* MnCu₂SiS₄ (I-42m, tetragonal): r²SCAN entropy of lattice vibrations at 50 K 24.8 J/(mol K), entropy of lattice vibrations at 100 K 74.4 J/(mol K), entropy of lattice vibrations at 200 K 161.6 J/(mol K), entropy of lattice vibrations at 298 K 228.0 J/(mol K), entropy of lattice vibrations at 600 K 357.6 J/(mol K), entropy of lattice vibrations at 1000 K 457.6 J/(mol K)